We ran PBEsol+DMFT on Co3NiCu2 (space group P4mm) ((001) biaxial strain, ε = -0.5%) and found that its electronic specific heat coefficient C_el/T is 64.32 mJ/(mol K²).
We ran PBEsol+DMFT on ZrVCu2Ga4 (space group P4mm) and found that its electronic specific heat coefficient C_el/T is 14.096 mJ/(mol K²).
When Hf2CoPd3Ge3 (space group Amm2) is calculated with PBEsol+DMFT, the electronic specific heat coefficient C_el/T is 12.870 mJ/(mol K²).
We ran PBEsol+DMFT on Mo2Ru3Ni (space group P-6m2) and found that its electronic specific heat coefficient C_el/T is 22.278 mJ/(mol K²).
When CoPdAgIn (space group Pmmm) (+1.5% shear strain between [001] and [010]) is calculated with PBEsol+DMFT, the electronic specific heat coefficient C_el/T is 129.68 mJ/(mol K²).
We ran PBEsol+DMFT on MnFe3Co2Ni2 (space group C222) and found that its electronic specific heat coefficient C_el/T is 131.84 mJ/(mol K²).
When Ni4ZnGaN2 (space group P-6m2) is calculated with PBEsol+DMFT, the electronic specific heat coefficient C_el/T is 21.312 mJ/(mol K²).
We ran PBEsol+DMFT on YTi2Ru3 (space group P4/mmm) and found that its electronic specific heat coefficient C_el/T is 5.598 mJ/(mol K²).
When Ir2CoAl (space group P3m1) is calculated with PBEsol+DMFT, the electronic specific heat coefficient C_el/T is 12.120 mJ/(mol K²).
We ran PBEsol+DMFT on ordered Zr0.5Ti0.5Nb2Cd (space group P-4m2) (superlattice, 1/1 stacking) and found that its electronic specific heat coefficient C_el/T is 15.552 mJ/(mol K²).
When Ca2IrRhAg (space group Cm) is calculated with PBEsol+DMFT, the electronic specific heat coefficient C_el/T is 10.535 mJ/(mol K²).
We ran PBEsol+DMFT on V2MoTe6 (space group C2/m) and found that its electronic specific heat coefficient C_el/T is 6.795 mJ/(mol K²).